## Na<sub>3</sub>AgI<sub>3</sub>Br in Pm-3m
SevenNet-0 (machine-learned potential) results
polycrystalline longitudinal elastic wave velocity v<sub>l</sub>: 2.662 km s⁻¹
shear sound speed (polycrystalline): 1.375 km s⁻¹
Debye characteristic temperature from elastic data: 145.9 K

## Mg<sub>6</sub>Pt<sub>2</sub>Ag in P-3m1
r2SCAN results
number of electrons in occupied 5d states per Pt atom: 9.5
E<sub>F</sub>-referenced center of mass of the occupied Pt 5d partial DOS: -3.26 eV
number of electrons in occupied 4d states per Ag atom: 9.9
E<sub>F</sub>-referenced center of mass of the occupied Ag 4d partial DOS: -5.66 eV

## La<sub>2</sub>Rh<sub>3</sub>Bi<sub>5</sub> in Cmc2<sub>1</sub>
r2SCAN+rVV10 results
electronic density of states at the Fermi level N(E<sub>F</sub>): 0.39 per eV per atom

## K3TlSnO2F4 in Aea2
r2SCAN+rVV10 results
magnetic moment: 0.00 μ_B/atom

## Mo3Si on Si(001), with segregated Li
r2SCAN results
areal energy density of the interface: 1.28 J/m^2

## Bi2P4O13 in C2/c, self-trapped electron
r2SCAN results
polaron stabilization energy: 1.31 eV
energy level below the conduction band minimum: 3.32 eV
lattice distortion energy: 2.01 eV
hopping energy barrier E<sub>hop</sub>: 0.67 eV

## Y<sub>3</sub>GaC in Pm-3m
PET-OMat-S (machine-learned potential) results
E<sub>form</sub>: -0.52 eV atom⁻¹

## SrNi3(CO3)4 in R32
r2SCAN+U results
energy above hull (E<sub>hull</sub>): 37 meV per atom
ρ: 4.07 g/cm^3